Computed values

Sm3Rh4Sn13 (Pm-3n) by r²SCAN => interband contribution to ε2 at 0.5 eV 102, interband contribution to ε2 at 0.75 eV 53, interband contribution to ε2 at 1 eV 40, interband contribution to ε2 at 1.25 eV 37, interband contribution to ε2 at 1.5 eV 35, interband contribution to ε2 at 2 eV 28
Ti5Ru6Al (Immm) by r²SCAN => interband contribution to ε2 at 3 eV 29, interband contribution to ε2 at 5 eV 13
Ca2Pt4CuSn3 (P-4m2) by r²SCAN => interband contribution to ε2 at 3 eV 7.7, interband contribution to ε2 at 5 eV 6.2
Pd3Au3Zn2 (P-62m) by r²SCAN => interband contribution to ε2 at 0.5 eV 64, interband contribution to ε2 at 0.75 eV 33, interband contribution to ε2 at 1 eV 17, interband contribution to ε2 at 1.25 eV 15, interband contribution to ε2 at 1.5 eV 16, interband contribution to ε2 at 2 eV 16
MgPdGa6 (C2/m) by r²SCAN => interband contribution to ε2 at 0.5 eV 120, interband contribution to ε2 at 0.75 eV 90, interband contribution to ε2 at 1 eV 72, interband contribution to ε2 at 1.25 eV 55, interband contribution to ε2 at 1.5 eV 45, interband contribution to ε2 at 2 eV 29
Fe2Rh5Pd (I4/mmm) by r²SCAN => interband contribution to ε2 at 0.5 eV 113, interband contribution to ε2 at 0.75 eV 77, interband contribution to ε2 at 1 eV 65, interband contribution to ε2 at 1.25 eV 56, interband contribution to ε2 at 1.5 eV 50, interband contribution to ε2 at 2 eV 40
Pt4AuZn10 (R-3m) by r²SCAN => interband contribution to ε2 at 0.5 eV 54, interband contribution to ε2 at 0.75 eV 29, interband contribution to ε2 at 1 eV 36, interband contribution to ε2 at 1.25 eV 33, interband contribution to ε2 at 1.5 eV 32, interband contribution to ε2 at 2 eV 13
CaMg6Si2 (P4/mmm) by r²SCAN => interband contribution to ε2 at 0.5 eV 47, interband contribution to ε2 at 0.75 eV 31, interband contribution to ε2 at 1 eV 30, interband contribution to ε2 at 1.25 eV 30, interband contribution to ε2 at 1.5 eV 26, interband contribution to ε2 at 2 eV 30
Y3Mg3RhPdCu (P-6) by r²SCAN => interband contribution to ε2 at 3 eV 11, interband contribution to ε2 at 5 eV 4.8
BiCuIn4Se8 (R3m) by r²SCAN+rVV10 => interband contribution to ε2 at 3 eV 8.8, interband contribution to ε2 at 5 eV 9.4
MgHfPd2Cu2Al2 (P-4m2) by r²SCAN => interband contribution to ε2 at 3 eV 10, interband contribution to ε2 at 5 eV 8.8
NbIr (Pmma) by r²SCAN => interband contribution to ε2 at 3 eV 27, interband contribution to ε2 at 5 eV 14